DFT results

Formula, Method, Remark, S_vib at room temperature [k_B per atom], Zero point energy EZP [meV per atom]
amorphous Fe₀.₅₇Hf₀.₁₃Co₀.₁B₀.₂, r2SCAN, a learned potential made the glass, 3.21, 46.8
amorphous Ti₀.₆₈Nb₀.₃₂O₂.₁₆, r2SCAN+rVV10, a learned potential made the glass, 2.14, 73.8
amorphous Ge₀.₂₈Se₀.₄₉S₀.₂₃, r2SCAN+rVV10, a learned potential made the glass, 4.45, 33.2
amorphous Ta₀.₇₉Si₀.₁₂La₀.₀₉O₂.₃₅, r2SCAN+rVV10, a learned potential made the glass, 2.43, 73.8
amorphous Al₀.₃₂Ta₀.₀₇Te₀.₆₁O₁.₈₇₅, r2SCAN+rVV10, a learned potential made the glass, 2.53, 70.9
amorphous Ge₀.₂₉Si₀.₃₅Se₀.₃₆, r2SCAN+rVV10, a learned potential made the glass, 3.81, 40.0
amorphous Ti50Zr32La18 oxide, r2SCAN+rVV10, a learned potential made the glass, 2.27, 69.3
amorphous Al₀.₇₆Mg₀.₂₄O₁.₃₈, r2SCAN+rVV10, a learned potential made the glass, 1.66, 87.7
"amorphous SiBaOxNy (Si:Ba = 72:28, O:N = 60:40)", r2SCAN+rVV10, a learned potential made the glass, 2.04, 92.7
"amorphous HfAlOxNy (Hf:Al = 95:5, O:N = 86:14)", r2SCAN+rVV10, a learned potential made the glass, 2.42, 68.7
amorphous Bi₀.₆₃Al₀.₂₄Zn₀.₁₃O₁.₄₃₅, r2SCAN+rVV10, a learned potential made the glass, 3.04, 59.4
amorphous In₀.₄₃Ge₀.₂₂Sn₀.₁₉Si₀.₁₆O₁.₇₈₅, r2SCAN+rVV10, a learned potential made the glass, 2.36, 74.0
amorphous Ga52Ge28Si20 oxide, r2SCAN+rVV10, a learned potential made the glass, 2.16, 80.9
amorphous silicon lanthanum oxide (La/(Si+La) = 0.11), r2SCAN+rVV10, a learned potential made the glass, 1.84, 99.8
amorphous Ni₀.₃₆Ir₀.₂₈Al₀.₂P₀.₁₆, r2SCAN, a learned potential made the glass, 3.64, 39.2
"amorphous Si–C–N (40 at.% Si, 51 at.% C and 9 at.% N, density 2.881 g/cm³)", r2SCAN+rVV10, a learned potential made the glass, 1.133, 112